Computed values

Crystal	Symmetry	Case	experimental value	Theory	Remark	Result
ordered Bi2Se1.5S1.5	Pmc21, No. 26	-	-	strained cells' levels (r2SCAN, without spin-orbit coupling)	-	holes' deformation potential 1.7 eV
Fe2NiTe3	R-3c, No. 167	-	-	DFT (PBEsol)	-	transverse speed of sound in a polycrystal 2.640 km/s; elastic Debye temperature 342.2 K
Cr5Ge3C	P63/mcm, No. 193	[0001] axis strained uniaxially by -2.4%	-	DFT (PBEsol)	-	lattice constant a 7.048 Å; lattice constant c 4.789 Å; density 7.896 g/cm³; mean distance to the nearest neighbour 2.231 Å; shortest distance from C to its first shell of neighbours 1.979 Å; longest distance from C to its first shell of neighbours 1.979 Å
Nb4GaB	P4/mcc, No. 124	(110) facet	-	r2SCAN meta-GGA	-	surface energy 2.63 J/m2
amorphous Si0.6Ca0.3Al0.1O1.65	-	-	-	r2SCAN+rVV10	a learned potential made the glass; this method failed its lab check; its conductivities tend to be low	Allen-Feldman thermal conductivity at 300 K 0.827 W/(m K); thermal diffusivity at 300 K 0.423 mm²/s
SrAuScSe3	P21/m, No. 11	-	-	r2SCAN meta-GGA	-	shear modulus 20.2 GPa; Young's modulus 53.8 GPa; Poisson ratio 0.33; density 6.48 g/cm³; hydrostatic bulk modulus 51.6 GPa; universal anisotropy index 3.5
La3Si3Sb	P-1, No. 2	-	-	r2SCAN meta-GGA	-	net magnetic moment 0.00 μB/atom
SrTiO3 (strontium titanate)	Imma, No. 74	-	SrTiO3 (Pm-3m): density = 5.122 g/cm³ (293 K)	r2SCAN meta-GGA	-	energy above hull 0.0 meV/atom; cohesive energy 6.45 eV/atom; density 5.11 g/cm³
Pd7InP2	I4/mmm, No. 139	-	-	r2SCAN meta-GGA	-	formation energy -0.55 eV/atom
Rb2Pb2AsP	R3m	-	-	SevenNet-l3i5 (machine-learned potential)	-	elastic constant C44 4.06 GPa; Poisson's ratio (Hill average) 0.339; longitudinal speed of sound in a polycrystal 2.368 km/s; transverse speed of sound in a polycrystal 1.170 km/s; elastic Debye temperature 117.6 K
Hf2CrCo3	R-3m, No. 166	-	-	r2SCAN meta-GGA	-	quadrupole coupling size (Cr) 9.88 MHz; highest NQR line (Cr) 4.94 MHz; field gradient Vzz (Co) -5.97 ×10²¹ V/m²; field gradient's asymmetry (Co) 0.07; quadrupole coupling size (Co) 60.6 MHz; highest NQR line (Co) 13.0 MHz
TiTaB4	P6/mmm	-	-	r2SCAN meta-GGA	-	states at the Fermi level 0.22 per eV per atom
Li2PbO3	Cmc21	-	-	PBEsol+D3(BJ)	doubtful: it includes the strain energy of another functional's geometry	formation energy -1.47 eV/atom
AgAuGa2Se4	I-4, No. 82	-	-	r2SCAN+rVV10	-	formation energy -0.43 eV/atom
SrMg3Al8	P3m1, No. 156	-	-	r2SCAN meta-GGA	-	formation energy -0.06 eV/atom
SrCu2Ga	Pmmn	-	-	r2SCAN meta-GGA	-	unscreened plasma energy of free electrons 4.70 eV; least unscreened plasma energy over polarisations 1.93 eV; lowest plasmon 3.27 eV; width of clear window above plasmon 0.00 eV; plasmonic quality −ε1/ε2 at 633 nm 0.88; sunlight absorbed by an opaque piece 33 %
La2Ni3PtSn4	P-4m2, No. 115	-	-	r2SCAN meta-GGA	-	electrons per atom (filled shells, La 5d) 2.2; band centre from the Fermi level (filled shells, La 5d) -2.40 eV; electrons per atom (filled shells, La 4f) 0.2; band centre from the Fermi level (filled shells, La 4f) -1.70 eV; electrons per atom (filled shells, Ni 3d) 8.9; band centre from the Fermi level (filled shells, Ni 3d) -1.72 eV
PtS2 on WTe2	-	-	-	r2SCAN+rVV10	-	binding energy 16.3 meV/Å²; spacing 3.60 Å; interface dipole 0.209 eV
amorphous As5Te50S45 (at.%)	-	-	-	r2SCAN+rVV10	a learned potential made the glass	static dielectric constant 24.1
C5H4O3	P21/c, No. 14	-	-	r2SCAN+D3(BJ)	doubtful	mean electron effective mass 3.04 m_e
NbMnAl	P63/mmc	no spin	-	r2SCAN meta-GGA	-	volume 14.5 Å³/atom
Mg2Au3	I4/mmm, No. 139	-	-	r2SCAN meta-GGA	-	permittivity at 633 nm (ε1) -21; permittivity at 633 nm (ε2) 13
Sc4PS4	I4/m, No. 87	neutral scandium vacancy, simulation box of 36 atoms	-	r2SCAN meta-GGA	-	mean outward shift of the defect site's first shell of neighbours 0.056 Å; largest shift of a host atom 0.101 Å
AgH4C2N3O2	P21/c, No. 14	-	-	evGW0@r2SCAN	-	calculated band gap 4.90 eV